Computed values

At the r2SCAN+rVV10 level, Bi₂GeSe₄ in No. 160 shows a root-mean-square displacement of Bi along one axis at 298 K of 0.113 Å, a root-mean-square displacement of Ge along one axis at 298 K of 0.128 Å and a root-mean-square displacement of Se along one axis at 298 K of 0.112 Å.
According to r²SCAN, parawollastonite (CaSiO₃) in No. 14 has a root-mean-square displacement of Ca along one axis at 298 K of 0.080 Å, a root-mean-square displacement of Si along one axis at 298 K of 0.068 Å and a root-mean-square displacement of O along one axis at 298 K of 0.092 Å.
At the r2SCAN+rVV10 level, Ba2GeSe2S2 in P21/m shows a root-mean-square displacement of Ba along one axis at 298 K of 0.117 Å, a root-mean-square displacement of Ge along one axis at 298 K of 0.104 Å, a root-mean-square displacement of Se along one axis at 298 K of 0.128 Å and a root-mean-square displacement of S along one axis at 298 K of 0.114 Å.
According to r2SCAN+rVV10, DyTlS₂ in No. 166 has a root-mean-square displacement of Tl along one axis at 298 K of 0.147 Å, a root-mean-square displacement of Dy along one axis at 298 K of 0.088 Å and a root-mean-square displacement of S along one axis at 298 K of 0.094 Å.
According to r²SCAN, Y₃LaO₆ in No. 206 has a root-mean-square displacement of La along one axis at 298 K of 0.073 Å, a root-mean-square displacement of Y along one axis at 298 K of 0.065 Å and a root-mean-square displacement of O along one axis at 298 K of 0.080 Å.
According to r²SCAN, GdNa₂Cl₅ in No. 62 has a root-mean-square displacement of Na along one axis at 298 K of 0.215 Å, a root-mean-square displacement of Gd along one axis at 298 K of 0.112 Å and a root-mean-square displacement of Cl along one axis at 298 K of 0.155 Å.
According to r2SCAN+U+rVV10, TiOCl in No. 59 has a root-mean-square displacement of Ti along one axis at 298 K of 0.082 Å, a root-mean-square displacement of O along one axis at 298 K of 0.089 Å and a root-mean-square displacement of Cl along one axis at 298 K of 0.123 Å.
At the r2SCAN+rVV10 level, Mg2Al2Se4S in P-3m1 shows a root-mean-square displacement of Mg along one axis at 298 K of 0.116 Å, a root-mean-square displacement of Al along one axis at 298 K of 0.103 Å, a root-mean-square displacement of Se along one axis at 298 K of 0.104 Å and a root-mean-square displacement of S along one axis at 298 K of 0.098 Å.
According to r²SCAN, Zn3Ti2O7 in Cmc21 has a root-mean-square displacement of Zn along one axis at 298 K of 0.089 Å, a root-mean-square displacement of Ti along one axis at 298 K of 0.072 Å and a root-mean-square displacement of O along one axis at 298 K of 0.080 Å.
According to r2SCAN+U, CoY₂GeO₆ in No. 14 has a root-mean-square displacement of Y along one axis at 298 K of 0.066 Å, a root-mean-square displacement of Co along one axis at 298 K of 0.066 Å, a root-mean-square displacement of Ge along one axis at 298 K of 0.056 Å and a root-mean-square displacement of O along one axis at 298 K of 0.074 Å.
At the r2SCAN+rVV10 level, chalcopyrite InAgSe₂ shows a root-mean-square displacement of Ag along one axis at 298 K of 0.214 Å, a root-mean-square displacement of In along one axis at 298 K of 0.138 Å and a root-mean-square displacement of Se along one axis at 298 K of 0.149 Å.
According to r²SCAN, Cr₃Mg₂YS₈ in No. 166 has a root-mean-square displacement of Y along one axis at 298 K of 0.099 Å, a root-mean-square displacement of Mg along one axis at 298 K of 0.097 Å, a root-mean-square displacement of Cr along one axis at 298 K of 0.080 Å and a root-mean-square displacement of S along one axis at 298 K of 0.088 Å.
At the r2SCAN+U level, Ca₃Ge₃Mo₂O₁₂ in No. 230 shows a root-mean-square displacement of Ca along one axis at 298 K of 0.080 Å, a root-mean-square displacement of Ge along one axis at 298 K of 0.062 Å, a root-mean-square displacement of Mo along one axis at 298 K of 0.059 Å and a root-mean-square displacement of O along one axis at 298 K of 0.079 Å.
According to r²SCAN, mu-Co₇Nb₆ has a root-mean-square displacement of Nb along one axis at 298 K of 0.071 Å and a root-mean-square displacement of Co along one axis at 298 K of 0.067 Å.
At the r2SCAN+rVV10 level, BeZnTe₂ in No. 8 shows a root-mean-square displacement of Zn along one axis at 298 K of 0.114 Å, a root-mean-square displacement of Be along one axis at 298 K of 0.111 Å and a root-mean-square displacement of Te along one axis at 298 K of 0.096 Å.
According to r2SCAN+rVV10, CuZn2AlTe4 in I-42m has a root-mean-square displacement of Cu along one axis at 298 K of 0.127 Å, a root-mean-square displacement of Zn along one axis at 298 K of 0.120 Å, a root-mean-square displacement of Al along one axis at 298 K of 0.106 Å and a root-mean-square displacement of Te along one axis at 298 K of 0.101 Å.
At the r²SCAN level, Cr₄MgCu₂S₈ in No. 166 shows a root-mean-square displacement of Cu along one axis at 298 K of 0.120 Å, a root-mean-square displacement of Mg along one axis at 298 K of 0.098 Å, a root-mean-square displacement of Cr along one axis at 298 K of 0.071 Å and a root-mean-square displacement of S along one axis at 298 K of 0.076 Å.
According to r2SCAN+rVV10, NH₃BH₃ in No. 36 has a root-mean-square displacement of N along one axis at 298 K of 0.189 Å, a root-mean-square displacement of H along one axis at 298 K of 0.262 Å and a root-mean-square displacement of B along one axis at 298 K of 0.178 Å.
According to r²SCAN, Cu₃Mo₂O₁₀H₂ in No. 2 has a root-mean-square displacement of Cu along one axis at 298 K of 0.097 Å, a root-mean-square displacement of Mo along one axis at 298 K of 0.088 Å, a root-mean-square displacement of O along one axis at 298 K of 0.118 Å and a root-mean-square displacement of H along one axis at 298 K of 0.164 Å.
At the r2SCAN+rVV10 level, AlGaMnSe₄ in No. 82 shows a root-mean-square displacement of Mn along one axis at 298 K of 0.118 Å, a root-mean-square displacement of Ga along one axis at 298 K of 0.108 Å, a root-mean-square displacement of Al along one axis at 298 K of 0.102 Å and a root-mean-square displacement of Se along one axis at 298 K of 0.106 Å.
At the r²SCAN level, SrSi₇N₁₀ in No. 7 shows a root-mean-square displacement of Sr along one axis at 298 K of 0.147 Å, a root-mean-square displacement of Si along one axis at 298 K of 0.054 Å and a root-mean-square displacement of N along one axis at 298 K of 0.070 Å.
According to r2SCAN+rVV10, CaSrSeS in No. 160 has a root-mean-square displacement of Sr along one axis at 298 K of 0.090 Å, a root-mean-square displacement of Ca along one axis at 298 K of 0.094 Å, a root-mean-square displacement of Se along one axis at 298 K of 0.090 Å and a root-mean-square displacement of S along one axis at 298 K of 0.091 Å.
According to r²SCAN, cubic Rb₂GeF₆ in No. 225 has a root-mean-square displacement of Rb along one axis at 298 K of 0.152 Å, a root-mean-square displacement of Ge along one axis at 298 K of 0.132 Å and a root-mean-square displacement of F along one axis at 298 K of 0.170 Å.
At the r2SCAN+U level, Ca5Cr3O12Cl in P63 shows a root-mean-square displacement of Ca along one axis at 298 K of 0.103 Å, a root-mean-square displacement of Cr along one axis at 298 K of 0.087 Å, a root-mean-square displacement of Cl along one axis at 298 K of 0.139 Å and a root-mean-square displacement of O along one axis at 298 K of 0.114 Å.
At the r²SCAN level, ZrSmF₇ in No. 4 shows a root-mean-square displacement of Sm along one axis at 298 K of 0.077 Å, a root-mean-square displacement of Zr along one axis at 298 K of 0.077 Å and a root-mean-square displacement of F along one axis at 298 K of 0.144 Å.
At the r²SCAN level, NiAs-type PtSn in P63/mmc shows a root-mean-square displacement of Pt along one axis at 298 K of 0.082 Å and a root-mean-square displacement of Sn along one axis at 298 K of 0.081 Å.
According to r²SCAN, Ir₇Er₄Ge₆ in No. 229 has a root-mean-square displacement of Er along one axis at 298 K of 0.077 Å, a root-mean-square displacement of Ir along one axis at 298 K of 0.058 Å and a root-mean-square displacement of Ge along one axis at 298 K of 0.064 Å.
According to r²SCAN, TiIn₂MgO₆ in No. 146 has a root-mean-square displacement of Mg along one axis at 298 K of 0.073 Å, a root-mean-square displacement of In along one axis at 298 K of 0.066 Å, a root-mean-square displacement of Ti along one axis at 298 K of 0.065 Å and a root-mean-square displacement of O along one axis at 298 K of 0.074 Å.